Computed values

PBEsol+DMFT run on Ti3SnC (Pm-3m) finished: coefficient of the T-linear term in the electronic heat capacity = 12.860 mJ/(mol K²)
PBEsol+DMFT run on IrPd2 (Pnma), lattice fixed to that of CoPd2 finished: coefficient of the T-linear term in the electronic heat capacity = 9.228 mJ/(mol K²)
PBEsol+DMFT run on WTiO4(100) surface (P2_12_12), 7.0-Å-thick slab finished: coefficient of the T-linear term in the electronic heat capacity = 18.660 mJ/(mol K²)
PBEsol+DMFT run on VZrCN (I4_1md), lattice fixed to that of VNbCN finished: coefficient of the T-linear term in the electronic heat capacity = 7.376 mJ/(mol K²)
PBEsol+DMFT run on ZrNbAlC (P-6m2) finished: coefficient of the T-linear term in the electronic heat capacity = 3.692 mJ/(mol K²)
PBEsol+DMFT run on IrNi2MgB (P4/mmm) finished: coefficient of the T-linear term in the electronic heat capacity = 1.580 mJ/(mol K²)
PBEsol+DMFT run on Ru4CN2O (P2/m) finished: coefficient of the T-linear term in the electronic heat capacity = 22.720 mJ/(mol K²)
PBEsol+DMFT run on bcc Mo, +1.6% (110) biaxial strain finished: coefficient of the T-linear term in the electronic heat capacity = 1.535 mJ/(mol K²) [expt.: unstrained Mo (Im-3m): Sommerfeld coefficient = 1.83 mJ/(mol K²) (natural isotopic composition)]
PBEsol+DMFT run on V2In (I4/mmm), uniaxial strain ε = +1.5% along [001] finished: coefficient of the T-linear term in the electronic heat capacity = 6.900 mJ/(mol K²)
PBEsol+DMFT run on Ti8Rh (I4/mmm) finished: coefficient of the T-linear term in the electronic heat capacity = 44.424 mJ/(mol K²)
PBEsol+DMFT run on V6O (P-31m) finished: coefficient of the T-linear term in the electronic heat capacity = 35.077 mJ/(mol K²)
PBEsol+DMFT run on ScTiAu2 (Pmm2), 1:1 superlattice finished: coefficient of the T-linear term in the electronic heat capacity = 12.684 mJ/(mol K²)
PBEsol+DMFT run on Ti3PbO (Cmcm) finished: coefficient of the T-linear term in the electronic heat capacity = 14.920 mJ/(mol K²)
PBEsol+DMFT run on CrMoP2 (P-3m1), 3 + 3 superlattice finished: coefficient of the T-linear term in the electronic heat capacity = 7.036 mJ/(mol K²)
PBEsol+DMFT run on LiMoOsAl(110) surface (F-43m), 8.5-Å-thick slab finished: coefficient of the T-linear term in the electronic heat capacity = 6.688 mJ/(mol K²)
PBEsol+DMFT run on VW3 (Immm) finished: coefficient of the T-linear term in the electronic heat capacity = 4.108 mJ/(mol K²)
PBEsol+DMFT run on Ni3PdAl4 (R3) finished: coefficient of the T-linear term in the electronic heat capacity = 7.096 mJ/(mol K²)
PBEsol+DMFT run on TiTa4Fe5 (P4/mmm) finished: coefficient of the T-linear term in the electronic heat capacity = 71.30 mJ/(mol K²)
PBEsol+DMFT run on MgV2S4 (C2/m), on the lattice of MgV2Se4 finished: coefficient of the T-linear term in the electronic heat capacity = 34.881 mJ/(mol K²)
PBEsol+DMFT run on Ti4NO(110) surface (I4_1md), 12.3-Å-thick slab finished: coefficient of the T-linear term in the electronic heat capacity = 29.070 mJ/(mol K²)
PBEsol+DMFT run on NiBi (Cmcm) finished: coefficient of the T-linear term in the electronic heat capacity = 3.750 mJ/(mol K²)
PBEsol+DMFT run on CdI2-type TiTe2, [1-100], [0001] shear strain component = +4.5% finished: coefficient of the T-linear term in the electronic heat capacity = 3.819 mJ/(mol K²)
PBEsol+DMFT run on SrTaNiAs2 (F222) finished: coefficient of the T-linear term in the electronic heat capacity = 10.745 mJ/(mol K²)
PBEsol+DMFT run on A15 Nb3Si (Pm-3n), +1% (001) biaxial strain finished: coefficient of the T-linear term in the electronic heat capacity = 14.600 mJ/(mol K²) [expt.: unstrained Nb3Si (A15, Pm-3n): Sommerfeld coefficient = 24 mJ/(mol K²)]
PBEsol+DMFT run on MoGeO2 (R-3m) finished: coefficient of the T-linear term in the electronic heat capacity = 3.276 mJ/(mol K²)
PBEsol+DMFT run on YZr2Co3 (P4/mmm) finished: coefficient of the T-linear term in the electronic heat capacity = 22.500 mJ/(mol K²)
PBEsol+DMFT run on Lu2Nb2O7 (Fd-3m) finished: coefficient of the T-linear term in the electronic heat capacity = 8.18 mJ/(mol K²)
PBEsol+DMFT run on TaPt2Pd (Pmmn) finished: coefficient of the T-linear term in the electronic heat capacity = 3.756 mJ/(mol K²)
PBEsol+DMFT run on PdNiGaAl (P4mm) finished: coefficient of the T-linear term in the electronic heat capacity = 3.580 mJ/(mol K²)
PBEsol+DMFT run on MgCoGa (I4mm), lattice fixed to that of MgRuGa finished: coefficient of the T-linear term in the electronic heat capacity = 19.779 mJ/(mol K²)
PBEsol+DMFT run on VPt3 (Pmmn) finished: coefficient of the T-linear term in the electronic heat capacity = 11.484 mJ/(mol K²)
PBEsol+DMFT run on Sc2Co3Ga (R-3m) finished: coefficient of the T-linear term in the electronic heat capacity = 19.500 mJ/(mol K²)